Simulation summary

When Zn<sub>3</sub>Pd<sub>4</sub>Hf (No. 51) is calculated with DFT (r2SCAN), the formation energy is -0.63 eV per atom. When AuSn(10-11) [P6<sub>3</sub>/mmc] on top of SnSe(100) [Pnma] is calculated with r2SCAN+rVV10, the shortest distance across is 2.61 Å. When Y2AlSn (P21/m) is calculated with DFT (r2SCAN), the permittivity at 633 nm (ε1) is 5.8 and the permittivity at 633 nm (ε2) is 13. When Al<sub>2</sub>Cu<sub>3</sub>PdHf<sub>2</sub> (No. 115) is calculated with DFT (r2SCAN), the resistivity times mean free path along worst axis is 19.7 ×10⁻¹⁶ Ω m². We ran DFT (r2SCAN) on CaAuInGa (Amm2) (remark: metallic, and in good metals electrons carry most of the heat) and found that its bulk over shear modulus is 1.79, its longitudinal sound speed is 3.83 km/s, its transverse sound speed is 2.16 km/s, its mean sound speed is 2.41 km/s, its Debye temperature is 257 K and its minimum lattice thermal conductivity is 0.58 W/(m K). We ran HLE16 on wurtzite MgTe and found that its mean electronic relative permittivity is 4.310, its long-wavelength refractive index (mean over directions) is 2.076 and its birefringence (extraordinary less ordinary index) is 0.016. We ran hybrid DFT (HSE06) on PdRb<sub>2</sub>F<sub>5</sub> (No. 123) (-2.4% biaxial strain in the (100) plane) and found that its density of states within about 0.2 eV of the Fermi level is 0.051 states/eV per atom, its energy relative to the unstrained cell is 6.061 meV/atom and its mean in-plane stress, positive in tension is -2.124 GPa. When Bi<sub>Ca</sub> in La<sub>2</sub>CaSe<sub>4</sub> (No. 10) (1 in 4) is calculated with BLYP (remark: doubtful: it includes the strain energy of another functional's geometry), the substitution energy is 5.11 eV. We ran DFT (r2SCAN) on ordered GaP<sub>0.25</sub>As<sub>0.5</sub>Sb<sub>0.25</sub> (No. 111) and found that its elastic constant C13 is 48.64 GPa, its elastic constant C33 is 111.8 GPa, its elastic constant C44 is 57.24 GPa, its Poisson's ratio (Hill average) is 0.233, its Vickers hardness (empirical estimate) is 6.887 GPa and its longitudinal speed of sound in a polycrystal is 5.056 km/s. We ran r2SCAN+U on MoCuBa<sub>2</sub>O<sub>6</sub> (No. 5) and found that its mean spins with what they induce (Cu) is 1 μB. We ran DFT (PBEsol) on TiO<sub>2</sub> (No. 139) and found that its lowest optical phonon at the zone centre (negative if imaginary) is 22.59 cm⁻¹. We ran DFT (PBEsol) on Vac<sub>Mg</sub><sup>0</sup> in PdMg<sub>2</sub>Sr (No. 63) (32-atom cell) and found that its density of states within about 0.4 eV of the Fermi level is 0.540 states/eV per atom. We ran r2SCAN+rVV10 on the interface between Pd(111) and Zr-terminated orthorhombic perovskite-type SrZrO<sub>3</sub>(010) and found that its spacing is 2.12 Å. We ran r2SCAN+rVV10 on Sn<sub>Te</sub> (4-fold site) in Ga<sub>2</sub>Te<sub>5</sub> (No. 87) (1 in 20) and found that its substitution energy is -0.17 eV. When Zn<sub>4</sub>BeSeTe<sub>4</sub> (No. 44) is calculated with DFT (r2SCAN), the volume is 26.2 Å³ per atom. We ran DFT (r2SCAN) on MgCdS2 (P-4m2) and found that its largest Pockels coefficient is 2.11 pm/V, its largest n3r is 20.4 pm/V and its largest n3r over the permittivity along the field is 2.70 pm/V.